First-principles data

r2SCAN run on EuPtSb (Pnma) finished: ΔEf = -1.14 eV atom⁻¹
HSE06 run on Ga₄Sn₃O₁₂ (P1̄) finished: calculated smallest direct gap = 3.51 eV